Computed values

- rhombohedral RbDyS2 (space group R-3m), phosphorus replacing sulfur, optimal growth conditions for forming the defect: r2SCAN+rVV10 with HSE06 band edges formation energy in the +3 charge state with the Fermi level at the valence band maximum -0.11 eV, formation energy in the +2 charge state with the Fermi level at the valence band maximum 0.30 eV, formation energy in the +1 charge state with the Fermi level at the valence band maximum 0.92 eV, formation energy in the 0 charge state with the Fermi level at the valence band maximum 1.66 eV, formation energy in the -1 charge state with the Fermi level at the valence band maximum 2.96 eV
- orthorhombic ZnAlON (space group Pmc2_1): DFT (r2SCAN) electron band mass 0.30 mₑ
- monoclinic Pd6PtIn (space group C2/m): DFT (r2SCAN) bare intraband plasma frequency ħω_p 4.12 eV, quasi-static Q_LSPR (−ε1/ε2) at 633 nm 0.72, solar absorptance of an opaque sample 29 %, visible light transmittance of a 10 nm film 25 %, absorptive part ε2 of the interband dielectric function averaged from 800 to 2500 nm 55
- orthorhombic Ge2SeS (space group Pmc2_1): DFT (r2SCAN) shear modulus μ 17 GPa, E 42 GPa
- tetragonal Mg3Ga12Sn (space group P4/mmm): DFT (r2SCAN) average QTAIM charge of Mg 1.58 e, average QTAIM charge of Ga -0.40 e, average QTAIM charge of Sn 0.10 e
- rhombohedral Zr2AgC (space group R-3m): DFT (r2SCAN) formation energy from the elements -0.51 eV per atom
- monoclinic Y4PtTeS2 (space group P2/m): DFT (r2SCAN) formation energy from the elements -1.79 eV per atom
- β-AgCuPO4: r2SCAN+U TN 10 K, molecular-field ordering temperature 21 K, Weiss temperature -19 K, magnon bandwidth 11 meV, maximum magnon velocity 4.8 km/s
- Ga5AlPSb5 (space group P3m1): DFT-PBEsol elastic tensor component C44 25.61 GPa, Poisson's ratio (Hill) 0.262, Vickers hardness HV from an empirical formula 4.695 GPa, longitudinal acoustic velocity (polycrystalline average) 4.317 km/s, shear sound speed (polycrystalline) 2.453 km/s, ΘD (elastic) 270.0 K
- monoclinic C10H12N2 (space group Cc), external pressure of 2 GPa: r2SCAN+D3(BJ) relative volume change -8.469 %
- triclinic ScZn2SbS5O (space group P1): hybrid DFT (HSE06) theoretical VBM–CBM gap 1.13 eV
- tetragonal TiNi2Pt (space group P4/mmm), biaxial ε∥ = +1.5%, (001) plane: DFT-PBEsol mean carrier speed at the Fermi energy 1.941 10⁵ m/s, E_strain 5.672 meV atom⁻¹, mean biaxial stress (tension positive) 4.828 GPa
- tetragonal AgMg2AlS4 (space group I-42m): DFT (r2SCAN) electron Fröhlich coupling constant 0.685, binding energy of the electron polaron 34 meV, electron effective mass including polaronic renormalisation 0.30 mₑ, Frohlich coupling strength for holes 1.92, E_bind of the hole polaron 98 meV, polaron-renormalised hole mass 2.9 mₑ
- trigonal In2UO6(10-11) slab (space group P321): DFT (r2SCAN) (remark: may be polar) specific surface energy 0.91 J/m^2
- rhombohedral Hf3Mo (space group R-3m): r2SCAN, from the Fermi surface average plasma frequency 5.68 eV
- orthorhombic BeCdSe2(100) slab (space group Pna2_1), 13.5 Å thick film: HISS theoretical direct band gap 3.287 eV
- rhombohedral Zr5Ga2C3 (space group R-3m): DFT (r2SCAN) average second-order on-site IFC of Zr atoms 244 N/m, average second-order on-site IFC of Ga atoms 68 N/m, average second-order on-site IFC of C atoms 209 N/m
- Lu3NiRh2 (space group P4/mmm): DFT (r2SCAN) ε2 at 0.5 eV excluding the intraband (Drude) term 79, ε2 at 0.75 eV excluding the intraband (Drude) term 48, ε2 at 1 eV excluding the intraband (Drude) term 25, ε2 at 1.25 eV excluding the intraband (Drude) term 18, ε2 at 1.5 eV excluding the intraband (Drude) term 12, ε2 at 2 eV excluding the intraband (Drude) term 9.0
- monoclinic Zr3Ni4As4 (space group Pm): DFT (r2SCAN) formation energy from the elements -0.85 eV per atom
- MgHg4STe4 (space group I-4m2): DFT (r2SCAN) cell volume per atom 33.2 Å³ per atom
- rhombohedral Ni3PtGa4 (space group R3): DFT (r2SCAN) L* 79, colour parameter a* -1, CIELAB b* (+ yellow, − blue) 6, colour coordinate C* (CIELAB) 6
- monoclinic Al3Cm3Si3O12N2 (space group C2): DFT (r2SCAN) NV (300 K) 7.9e+19 per cm³, spacing between the uppermost valence band and the next one of like spin 0.38 eV, magnitude of the VBM offset between spin channels 0.17 eV
- Sr3V2O8 (space group R-3m): DFT (r2SCAN) formation energy from the elements -3.12 eV per atom
- rock-salt TiC (space group Fm-3m), holes: r2SCAN+SOC (remark: The undoped crystal's own electrons and holes change the coefficient by 10 μV/K or more up to 10²¹ per cm³ at 300 K, up to 10²¹ at 600 K and up to 10²¹ at 900 K, and the second set's often at heavier doping and lower temperature too. Those values, of which some even have their sign reversed, hang on the overlap, and on giving electrons and holes the same relaxation time. r2SCAN can close a real gap. HSE06 gives these bands no gap) S (600 K, doping 1e+18 cm⁻³) -10 μV/K, S (600 K, doping 1e+19 cm⁻³) -10 μV/K, S (600 K, doping 1e+20 cm⁻³) -10 μV/K, S (600 K, doping 1e+21 cm⁻³) -7 μV/K